First-principles data

When Ge23O44(CO4) (C2) is calculated with r2SCANh, the unit cell volume (Z = 2) is 1899 Å³. When Mg3IrGa3Ge2 (P-62m) is calculated with r2SCAN+SOC, the unit cell volume is 157.6 Å³ and the number of formula units Z is 1. When Bi2Sb2O3 (R-3m) is calculated with rev-vdW-DF2, the volume of the conventional unit cell (hexagonal axes, 21 atoms) is 434.0 Å³. We ran DFT (LDA) on CoCuAl (F-43m) (remark: doubtful) and found that its unit cell volume (Z = 4) is 158.4 Å³.